Within RPA, on RPBE's structures, AgCuPd2(0001) surface (R-3m) (sites: 1) is found to have a RPA adsorption energy of O of 1.28 eV, a ΔE_ads of OH at the RPA level of 0.73 eV and a RPA adsorption energy of O relative to that of OH of 0.55 eV.